Simulation summary

| Compound | Symmetry | Theory | Remark | Result |
|---|---|---|---|---|
| monoclinic Hg$_2$Zn$_3$BeS$_5$Se | Cm, #8 | PET-MAD-S 1.6 (machine-learned potential) | - | volume of the conventional unit cell (24 atoms) 506.3 Å³; volume per atom 21.09 Å³ |
| trigonal NaYOS | P3m1, #156 | SevenNet-0+D3(BJ) (machine-learned potential) | - | volume of the unit cell 99.53 Å³; number of formula units Z 1 |
| rhombohedral ScMgAgSe$_3$ | R3m, #160 | DFT-r2SCAN | - | cell volume V (hexagonal axes, 18 atoms) 419.6 Å³ |
| trigonal ordered Ba$_{0.5}$Sr$_{0.5}$Cd$_2$As$_2$ | P$\bar{3}$m1, #164 | DFT-PBE | - | cell volume V (10 atoms) 274.1 Å³ |
| monoclinic Be$_4$Cu$_2$O$_5$ | C2, #5 | r2SCAN+U | - | volume of the unit cell (Z = 2) 179.5 Å³ |
| cubic ruthenium tetroxide | - | HSE06+D3 | - | unit cell volume (Z = 8) 620.0 Å³ |
| tetragonal SnPb$_3$Te$_4$ | P4/mmm, #123 | r2SCAN+rVV10 | - | volume of the conventional unit cell (Z = 1) 268.7 Å³ |
| Zr3C | R-3c | DFT-r2SCAN | - | unit-cell volume (hexagonal axes, 24 atoms) 457.7 Å³ |
| orthorhombic ZrSc$_2$O$_5$ | Cmcm, #63 | DFT-r2SCAN | - | cell volume V (Z = 4) 432.6 Å³ |
| orthorhombic Ni$_2$Fe$_2$PdCr | Imm2, #44 | PET-OMat-S (machine-learned potential) | not the ground state | unit cell volume 149.0 Å³; number of formula units Z 2 |
| ZrTiV4Mo6 | C2/m | DFT-PBEsol | - | cell volume 356.0 Å³; number of formula units Z 2; volume per atom 14.84 Å³ |
| tetragonal Ag$_4$Cu$_4$Rh | I4/mmm, #139 | DFT-HSE06 | - | unit cell volume 265.3 Å³; number of atoms in the cell 18 |
| Cr2P2O7 | C2/m | r2SCAN+U | - | unit cell volume (22 atoms) 258.3 Å³ |
| hexagonal GaCoHf | P$\bar{6}$2m, #189 | DFT-r2SCAN | - | cell volume V 135.7 Å³; number of formula units Z 3; volume per atom 15.08 Å³ |
| trigonal Hg$_2$Au$_2$Pb$_3$Sb$_4$ | P$\bar{3}$m1, #164 | DFT-PBEsol | - | cell volume V 300.1 Å³; number of formula units Z 1 |
| tetragonal InAuPdZr | P4mm, #99 | DFT-PBE | - | volume of the unit cell 78.83 Å³; number of formula units Z 1; volume per atom 19.71 Å³ |